Simulation summary

Task: estimate the r2SCAN+U result for CoNbO4 (#12).
Answer: average Co Bader charge 1.59 e, average Nb Bader charge 2.83 e and average O Bader charge -1.10 e

Task: estimate the DFT-r2SCAN result for Li4BiInO6 (C2).
Answer: average Li Bader charge 0.91 e, average Bi Bader charge 2.52 e, average In Bader charge 1.90 e and average O Bader charge -1.34 e

Task: estimate the DFT-r2SCAN result for CaPd2Pt3 (#191).
Answer: average Ca Bader charge 1.50 e, average Pd Bader charge -0.16 e and average Pt Bader charge -0.39 e

Task: estimate the DFT-r2SCAN result for ErPtBi (F-43m).
Answer: average Er Bader charge 1.68 e, average Pt Bader charge -1.52 e and average Bi Bader charge -0.16 e

Task: estimate the DFT-r2SCAN result for ZrNiRhIr (#47).
Answer: average Zr Bader charge 1.75 e, average Ni Bader charge -0.13 e, average Rh Bader charge -0.62 e and average Ir Bader charge -1.00 e

Task: estimate the r2SCAN+rVV10 result for Ba3WN3 (#176).
Answer: average Ba Bader charge 1.26 e, average W Bader charge 1.33 e and average N Bader charge -1.64 e

Q: What does DFT-r2SCAN give for K3IrF7 (Cm)?
A: The average K Bader charge is 0.90 e, the average Ir Bader charge is 2.14 e and the average F Bader charge is -0.69 e.

Q: What does r2SCAN+rVV10 give for RbPdPaS3 (#63)?
A: The average Rb Bader charge is 0.82 e, the average Pd Bader charge is -0.03 e, the average Pa Bader charge is 2.23 e and the average S Bader charge is -1.01 e.